First-principles data

Calculations on Y₂In₂Ge₂N (I4/mmm, tetragonal) with optB88-vdW (remark: doubtful: it includes the strain energy of another functional's geometry) yield an enthalpy of formation of -0.4 eV/atom. Calculations on ordered WAl₀.₅In₀.₅O₄ (Cm, monoclinic) with DFT-PBEsol yield an enthalpy of formation of -2.2 eV/atom. Calculations on ordered Sr₀.₅Ca₀.₅Ag (P4/mmm, tetragonal) with DFT (LDA) (remark: doubtful: it includes the strain energy of another functional's geometry) yield an enthalpy of formation of -0.3 eV/atom. With r²SCAN+rVV10, we obtain for KSO₂Br (Pmmn, orthorhombic) an enthalpy of formation of -1.5 eV/atom. Calculations on Sc3BiS2 (Immm) with SevenNet-l3i5 (machine-learned potential) yield an enthalpy of formation of -1.4 eV/atom. Calculations on Ba₂CrTeO₆ (Fm-3m, cubic) with DFT-PBEsol (remark: doubtful) yield an enthalpy of formation of -2.1 eV/atom. Calculations on LiLuPdSn (F-43m) with MACE-MPA-0 (machine-learned potential) yield an enthalpy of formation of -0.8 eV/atom. With DFT (r2SCAN), we obtain for UGeTe (I4/mmm, tetragonal) an enthalpy of formation of -0.8 eV/atom. With optB88-vdW, we obtain for CdZnGeO₄ (Imma, orthorhombic) (remark: doubtful: it includes the strain energy of another functional's geometry) an enthalpy of formation of -1.6 eV/atom. With PET-OMAD-S+D3(BJ) (machine-learned potential), we obtain for RbMgSbCl₆ (P312, trigonal) an enthalpy of formation of -1.6 eV/atom. Calculations on ordered Ga₀.₅Al₀.₅BN₂ (Pm, monoclinic) with hybrid DFT (HSE06) yield an enthalpy of formation of -0.9 eV/atom. Calculations on CdSnO₃ (R-3c, rhombohedral) with DFT (r2SCAN) yield an enthalpy of formation of -1.6 eV/atom. With DFT (r2SCAN), we obtain for TiMnIrGa (I-4m2, tetragonal) an enthalpy of formation of -0.6 eV/atom. With DFT (r2SCAN), we obtain for SrCo₆S₈ (R-3, rhombohedral) an enthalpy of formation of -0.6 eV/atom. Calculations on ordered Mg₀.₇₅Zn₀.₂₅BeTe₂ (P1, triclinic) with r²SCAN+rVV10 yield an enthalpy of formation of -0.6 eV/atom. With DFT (r2SCAN), we obtain for MoBe₁₂ (I4/mmm, tetragonal) an enthalpy of formation of -0.1 eV/atom.